r²SCAN+rVV10 gives rhombohedral Au3Na2RbAs2 (R-3m, #166) an electrons per atom (filled shells, Rb 4p) of 6.0, a band centre from the valence band top (filled shells, Rb 4p) of -12.00 eV, an electrons per atom (filled shells, Au 5d) of 9.7, a band centre from the valence band top (filled shells, Au 5d) of -4.53 eV, an electrons per atom (filled shells, As 4s) of 1.8 and a band centre from the valence band top (filled shells, As 4s) of -10.82 eV. DFT-r2SCAN gives orthorhombic dilithium hydrogen phosphate (Li2HPO4) (Pmn2_1, #31) an electrons per atom (filled shells, H 1s) of 0.3, a band centre from the valence band top (filled shells, H 1s) of -7.56 eV, an electrons per atom (filled shells, P 3p) of 1.1, a band centre from the valence band top (filled shells, P 3p) of -4.85 eV, an electrons per atom (filled shells, O 2p) of 5.1 and a band centre from the valence band top (filled shells, O 2p) of -2.77 eV.